Compound  Space group  Functional  Rms displacement along one axis at 298 K (Cs) [Å]  Rms displacement along one axis at 298 K (Cr) [Å]  Rms displacement along one axis at 298 K (Cl) [Å]
hexagonal Cs₃Cr₂Cl₉  P6₃/mmc  r2SCAN+U+rVV10  0.152  0.123  0.144